β-V2O5, iridium substitutional on vanadium (4-fold site), 1-in-8 replacement by r2SCAN+rVV10 -> net magnetic moment of the simulation cell (spin only) 2 μ_B, maximum local spin moment 0.778 μ_B
ilmenite CdSnO3, rhenium substitutional on cadmium, 1-in-8 replacement by r2SCAN -> net magnetic moment of the simulation cell (spin only) 2.94 μ_B
ordered Sc0.5Al0.5N in No. 26, neutral missing aluminum atom, calculated in a cell of 32 atoms by r2SCAN -> net magnetic moment of the simulation cell (spin only) 1 μ_B, maximum local spin moment 0.324 μ_B
As1 Ga1 In2 P2 in No. 8, neutral missing indium atom (site 1 of 4), calculated in a cell of 36 atoms by MS1 (remark: doubtful: the moment doesn't fit the electron count, so bands are partly filled on this k-mesh) -> net magnetic moment of the simulation cell (spin only) 2.499 μ_B, maximum local spin moment 0.318 μ_B
Re1 S4 Se4 W3 in No. 25, phosphorus substitutional on selenium (site 2 of 2), 1-in-8 replacement by HSE06+D3(BJ) (remark: doubtful: the run may have ended in a false, metastable or unconverged electronic or spin state) -> net magnetic moment of the simulation cell (spin only) 0.066 μ_B, maximum local spin moment 0.043 μ_B
dugganite-type Pb3Mn3P2TeO14, neutral tellurium on the lead site, calculated in a cell of 46 atoms by r2SCAN (remark: not the ground state) -> net magnetic moment of the simulation cell (spin only) 30 μ_B, maximum local spin moment 4.236 μ_B
stishovite (SiO2), chromium substitutional on silicon, 1-in-16 replacement by PBEsol+SOC -> net magnetic moment of the simulation cell (spin only) 1.999 μ_B, maximum local spin moment 1.913 μ_B, largest absolute orbital contribution to an atom's magnetic moment 0.035 μ_B
Cu2NiSnO4 in P2/m, neutral Ni vacancy, 32-atom cell by PBEsol -> net magnetic moment of the simulation cell (spin only) 4 μ_B, maximum local spin moment 1.466 μ_B
Li3 O4 Ta1 in No. 13, neutral missing lithium atom (site 4 of 6), calculated in a cell of 48 atoms by SCAN -> net magnetic moment of the simulation cell (spin only) 1 μ_B, maximum local spin moment 0.358 μ_B
Br4 Mo1 in No. 12, selenium substitutional on bromine (site 1 of 3), 1-in-24 replacement by LDA (remark: doubtful: the moment doesn't fit the electron count, so bands are partly filled on this k-mesh) -> net magnetic moment of the simulation cell (spin only) 0.531 μ_B, maximum local spin moment 0.175 μ_B
Cs2TlRhCl6 in Fm-3m, Se substituting for Cl, 1 in 24 by SOGGA11-X -> net magnetic moment of the simulation cell (spin only) 1 μ_B, maximum local spin moment 0.516 μ_B
ordered GeZr0.5Ti0.5O3 in No. 160, aluminum substitutional on germanium (site 2 of 2), 1-in-6 replacement by OFR2 -> net magnetic moment of the simulation cell (spin only) 1 μ_B, maximum local spin moment 0.231 μ_B
thortveitite-type Y2Si2O7, chromium substitutional on silicon, 25% Cr-doped by LDA+U -> net magnetic moment of the simulation cell (spin only) 2 μ_B, maximum local spin moment 1.879 μ_B
Cd3ZnO4 in Cmmm, neutral Cd vacancy (site 2 of 2), 32-atom cell by PBEsol (remark: doubtful) -> net magnetic moment of the simulation cell (spin only) 0.202 μ_B, maximum local spin moment 0.023 μ_B
Ag2 Hf1 Rb2 S4 in No. 21, strontium substitutional on rubidium, 1-in-8 replacement by HISS (remark: doubtful) -> net magnetic moment of the simulation cell (spin only) 0.500 μ_B, maximum local spin moment 0.048 μ_B
Cs1 H1 Na1 P1 in No. 156, germanium substitutional on phosphorus, 16.7% Ge-doped by AM05 -> net magnetic moment of the simulation cell (spin only) 1 μ_B, maximum local spin moment 0.563 μ_B
HfZr3S4Se4 in P1, neutral Se vacancy (site 4 of 4), 24-atom cell by r2SCAN (remark: doubtful: the moment doesn't fit the electron count, so bands are partly filled on this k-mesh) -> net magnetic moment of the simulation cell (spin only) 1.714 μ_B, maximum local spin moment 0.248 μ_B
I3 Re1 in No. 11, manganese substitutional on rhenium (7-fold site), 1-in-6 replacement by rVV10 -> net magnetic moment of the simulation cell (spin only) 0.000 μ_B, maximum local spin moment 1.026 μ_B
Ag2MnF6 in C2/m, O substituting for F (site 2 of 2), 5.56% O by PBEsol -> net magnetic moment of the simulation cell (spin only) 8 μ_B, maximum local spin moment 2.533 μ_B